Computed values

At the r²SCAN with HSE06 band edges level, F incorporated on the Te sublattice (FTe) in skutterudite Co₂Ge₃Te₃ [R3̄, #148] (site 18f at 0.02 0.18 0.33) (remark: further charges may be stable) shows a (+/0) CTL above the VBM of 1.08 eV and a (+/0) CTL below the CBM of 0.02 eV.
At the HSE06 level, F incorporated on the O sublattice (FO) in brownmillerite Ba₂In₂O₅ (site 8c at 0.01 0.75 0.25) (remark: further charges may be stable) shows a (+/0) CTL above the VBM of 2.17 eV and a (+/0) CTL below the CBM of 0.02 eV.
According to r²SCAN with HSE06 band edges, N vacancy in Ca3N2 [R-3c] (remark: further charges may be stable) has a (2+/+) CTL above the VBM of 0.95 eV, a (2+/+) CTL below the CBM of 0.76 eV, a (+/0) CTL above the VBM of 1.70 eV and a (+/0) CTL below the CBM of 0.02 eV.
According to HSE06, Te on Cd's site in MgCdTe2 [I-42d] (remark: further charges may be stable) has a (2+/+) CTL above the VBM of 0.32 eV, a (2+/+) CTL below the CBM of 2.13 eV, a (+/0) CTL above the VBM of 0.66 eV, a (+/0) CTL below the CBM of 1.79 eV, a (0/2-) CTL above the VBM of 1.74 eV and a (0/2-) CTL below the CBM of 0.71 eV.